1. orthorhombic ScZr2Co [Pnma]: r²SCAN density 5.88 g/cm³, energy above competing phases 64 meV/atom, cohesive energy 5.15 eV/atom, states at Fermi level 0.88 per eV per atom
2. HfO2–ZrO2 glass (59 mol% HfO2, 41 mol% ZrO2): r2SCAN+rVV10 (remark: a learned potential made the glass) density 7.83 g/cm³
3. amorphous Al41Si33Mg26 oxide: a learned potential density 2.660 g/cm³, number density 79.294 atoms/nm³, mean coordination of the cations 4.319
4. cubic Ba2Ta2O7 [Fd-3m]: r²SCAN density 7.69 g/cm³, energy above competing phases 159 meV/atom, cohesive energy 6.77 eV/atom
5. orthorhombic Bi8Ni8O23 [Pmn2_1]: r²SCAN density 8.49 g/cm³, energy above competing phases 69 meV/atom, cohesive energy 4.23 eV/atom
6. tetragonal LiCu2P2 [I4/mmm]: r²SCAN density 4.61 g/cm³, energy above competing phases -22 meV/atom, cohesive energy 3.62 eV/atom, states at Fermi level 0.18 per eV per atom
7. rhombohedral TmOCl [R-3m]: vdW-DF3-opt2 density 6.65 g/cm³, energy above competing phases -111 meV/atom
8. NdY2O4Cl [P4/mmm]: GGA-PBEsol density 5.221 g/cm³, mean distance to the nearest neighbour 2.347 Å, lattice constant a 3.895 Å, lattice constant c 8.835 Å, mean distance from the Y site to its 4 nearest neighbours 2.152 Å